Calculated properties

CeGdS3 (Pnma, No. 62), 155Gd Mössbauer spectrum by r2SCAN meta-GGA → gadolinium isomer shift δIS (rel. to source in SmPd3 matrix) 0.55 mm/s, electric quadrupole interaction parameter eQV_zz for gadolinium -2.61 mm/s, electric field gradient Vzz at Gd -5.94 ×10²¹ V/m², (Vxx − Vyy)/Vzz at the Gd site 0.74
SrGdFe4C4 (P4/mmm), 155Gd Mössbauer spectrum by r2SCAN meta-GGA → gadolinium isomer shift δIS (rel. to source in SmPd3 matrix) 0.55 mm/s, electric quadrupole interaction parameter eQV_zz for gadolinium -6.99 mm/s, electric field gradient Vzz at Gd -15.9 ×10²¹ V/m², (Vxx − Vyy)/Vzz at the Gd site 0.02